{"compound": "MnSnSe4", "space_group": "C2/m", "method": "LDA", "volume of the unit cell [Å³]": 263.9, "number of formula units Z": 2}
{"compound": "Ag6IrF12", "space_group": "R-3", "method": "r2SCAN", "volume of the conventional unit cell (hexagonal axes) [Å³]": 849.9, "number of formula units Z": 3}
{"compound": "Mg3ZnCd2Se3Te3", "space_group": "Cm", "method": "PBEsol+D3", "unit-cell volume (Z = 2) [Å³]": 690.3, "volume per atom [Å³]": 28.76}
{"compound": "TiSi", "space_group": "Pm-3m", "method": "r2SCAN", "unit cell volume (2 atoms) [Å³]": 29.87}
{"compound": "C14H12Br4", "space_group": "P-1", "method": "r2SCAN+D3(BJ)-ATM", "unit cell volume [Å³]": 368.8, "number of atoms in the cell": 30}
{"compound": "Cd2PbTe3", "space_group": "P3m1", "method": "PBEsol", "unit cell volume (Z = 1) [Å³]": 226.9, "volume per atom [Å³]": 37.81}
{"compound": "AlLiO2", "space_group": "P6_3/mmc", "method": "r2SCAN", "cell volume [Å³]": 77.67, "number of formula units Z": 2}
{"compound": "W3Nb", "space_group": "Cmmm", "method": "PW91", "unit cell volume (Z = 2) [Å³]": 132.8}
{"compound": "BaSr2Mn4Hg2As4", "space_group": "I4/mmm", "method": "r2SCAN", "unit cell volume (Z = 2) [Å³]": 634.9}
{"compound": "NbAg3Se2Te2", "space_group": "Cmm2", "method": "r2SCAN", "volume of the conventional unit cell (Z = 2) [Å³]": 500.7}
{"compound": "ordered Hf0.25Ti0.75S0.5SeTe0.5", "space_group": "Cm", "method": "rev-vdW-DF2", "conventional cell volume [Å³]": 558.6, "number of atoms in the cell": 24}
{"compound": "ordered AgInTe0.5Se1.5", "space_group": "C2", "method": "r2SCAN+rVV10", "unit cell volume [Å³]": 463.5, "number of atoms in the cell": 16}